Y₄Zr₃O₁₂ (P-1) | r2SCAN with the gap of HSE06, with independent particles | highest principal refractive index at 450 nm 2.06